We ran r²SCAN on MgAu4Zn2In in R-3m and found that its electronic density of states at the Fermi level N(E_F) is 0.26 per eV per atom.
When ZrPtAg in I4mm is calculated with OFR2, the density of states N(E) averaged over approximately E_F ± 0.2 eV is 0.391 states/eV per atom and the Fermi-surface average of v_F is 5.218 10⁵ m/s.
When TlCoUS3 in Cmcm is calculated with r²SCAN, the rms vibrational amplitude of Tl in the a direction at 298 K is 0.161 Å, the rms displacement u_rms of Tl along [010] at T = 298 K is 0.161 Å, the root mean square atomic displacement (Tl, ∥ c, 298 K) is 0.301 Å, the rms vibrational amplitude of Co in the a direction at 298 K is 0.096 Å, the rms displacement u_rms of Co along [010] at T = 298 K is 0.122 Å and the root mean square atomic displacement (Co, ∥ c, 298 K) is 0.105 Å.
When amorphous Co55B30W15 is calculated with r²SCAN (remark: a learned potential made the glass), the density is 10.6 g/cc.
We ran PET-OMat-S (machine-learned potential) on Ge5SiN8 in F-43m (under biaxial strain of +1.5% in the (111) plane) and found that its volume is 10.2 Å3/atom.
When antiperovskite Sr3SnO (temperature: 600 K) is calculated with r²SCAN+rVV10, the median mean free path (MFP) of heat-conducting phonons is 5.0 nm, the median group velocity v_g of the heat carriers is 2.2 km/s and the median lifetime of heat-carrying phonons is 2.8 ps.
We ran r²SCAN on InBiO4 in P2/c and found that its volume is 13.1 Å3/atom.
We ran r²SCAN+U on CuMnSbO6 in P4_2nm and found that its elastic stiffness C11 is 268 GPa, its elastic stiffness C12 is 193 GPa, its elastic stiffness C13 is 141 GPa, its elastic stiffness C33 is 453 GPa, its elastic stiffness C44 is 123 GPa and its elastic stiffness C66 is 204 GPa.